Computed values

Compound & Symmetry & Theory & Result \\
\hline
AgTiO3 & Pbcm & r²SCAN & volume of the conventional unit cell 243.8 Å³; number of atoms in the cell 20 \\
La2Ir3Al & R-3m & r²SCAN & volume of the conventional unit cell (hexagonal axes, 18 atoms) 345.2 Å³ \\
Pb2HfNbO6 & R3m & SOGGA & volume of the conventional unit cell (hexagonal axes, Z = 3) 404.8 Å³ \\
zinc-blende ZnSe & - & WC & volume of the conventional unit cell (8 atoms) 178.3 Å³ \\
Hg2Te2SO8 & C2/c & HSE06 & volume of the conventional unit cell 1090 Å³; number of formula units Z 4; volume per atom 20.97 Å³ \\
TaPd17Zn7Al7 & F-43m & r²SCAN & volume of the conventional unit cell 1836 Å³; number of formula units Z 4 \\
nickel germanide (NiGe) & P4/nmm & HISS & volume of the conventional unit cell (4 atoms) 50.37 Å³ \\
Al$_{5}$BaPd$_{2}$ & Immm & PET-MAD-S 1.6 (machine-learned potential) & volume of the conventional unit cell (Z = 2) 317.6 Å³; volume per atom 19.85 Å³ \\
GaRhF6 & R-3 & HSE06 & volume of the conventional unit cell (hexagonal axes) 290.9 Å³; number of formula units Z 3 \\
Al$_{2}$GaSb$_{3}$ & I$\bar{4}$m2 & sX-LDA & volume of the conventional unit cell 335.4 Å³; number of formula units Z 2; volume per atom 27.95 Å³ \\
KNd2CuS4 & Cmcm & r²SCAN & volume of the conventional unit cell (Z = 4) 790.1 Å³ \\
BeCd2Se2Te & P3m1 & r²SCAN & volume of the conventional unit cell (Z = 1) 160.8 Å³ \\
Al$_{2}$InNi$_{3}$ & P4/mmm & r²SCAN+rVV10 & volume of the conventional unit cell 76.48 Å³; number of formula units Z 1 \\
Al$_{3}$La$_{2}$Mg & R$\bar{3}$m & r²SCAN+rVV10 & volume of the conventional unit cell (hexagonal axes) 419.6 Å³; number of formula units Z 3 \\
CNTiZr & P4mm & r²SCAN & volume of the conventional unit cell (8 atoms) 90.77 Å³ \\
BaOSSr & I$\bar{4}$m2 & MACE-MPA-0+D3(BJ) (machine-learned potential) & volume of the conventional unit cell (Z = 4) 395.9 Å³ \\